Calculated properties

Formula & Symmetry & Theory & Unit cell volume (8 atoms) [Å³] & Volume per atom [Å³] \\
\hline
Ba$_{4}$GaI$_{2}$Br & P2/m & r2SCAN+rVV10 & 329.4 & 41.18 \\